Task: estimate the vdW-DF3-opt2 result for AuS (gold monosulfide) in P21/c, monoclinic.
Answer: unit-cell volume (Z = 4) 162.9 Å³ and volume per atom 20.37 Å³

Task: estimate the LDA result for SiP in R3m.
Answer: unit-cell volume (hexagonal axes, 12 atoms) 233.8 Å³

Q: What does r²SCAN+U give for CuMnO2 in C2/m, monoclinic?
A: The unit-cell volume is 92.64 Å³ and the number of formula units Z is 2.

Q: What does PBE give for Ga6P5As in Pmm2?
A: The unit-cell volume is 255.5 Å³ and the number of atoms in the cell is 12.

Task: estimate the r2SCAN result for RbScO2 in P63/mmc, hexagonal.
Answer: unit-cell volume 117.0 Å³ and number of atoms in the cell 8

Task: estimate the rigid-ion Morse (force field) result for Li8GeO6 in R-3.
Answer: unit-cell volume (hexagonal axes, 45 atoms) 372.9 Å³ and volume per atom 8.287 Å³

Q: What does r²SCAN+U give for FeTi2(PO4)3 in R-3c, rhombohedral?
A: The unit-cell volume (hexagonal axes, 108 atoms) is 1327 Å³.

Task: estimate the r²SCAN+rVV10 result for PbInTeI in Pmm2, orthorhombic.
Answer: unit-cell volume (Z = 1) 147.5 Å³

Q: What does PBEsol give for TaMoCo5Pt in Amm2?
A: The unit-cell volume (16 atoms) is 192.7 Å³ and the volume per atom is 12.04 Å³.

Task: estimate the r2SCAN result for eta-MgZn2 in P63/mmc, hexagonal.
Answer: unit-cell volume 192.1 Å³, number of atoms in the cell 12 and volume per atom 16.01 Å³

Task: estimate the PBE result for MgAg2Sn in Pmmn.
Answer: unit-cell volume 159.8 Å³ and number of atoms in the cell 8

Task: estimate the optB88-vdW result for ScRhCuZn in F-43m, cubic.
Answer: unit-cell volume 242.7 Å³ and number of formula units Z 4